{"compound": "hexagonal SrAs (10-10)/cubic Dy2O3 (110) heterostructure", "method": "r2SCAN+rVV10 with HSE06 band edges", "remark": "4f levels left out", "valence offset (film less substrate) [eV]": 3.40, "conduction offset (film less substrate) [eV]": -1.52}